* MgPbS2 [Pmmn], -1% uniaxial strain along [100]: PBEsol longest distance from S to its first shell of neighbours 3.043 Å, mean transverse strain 0.280 %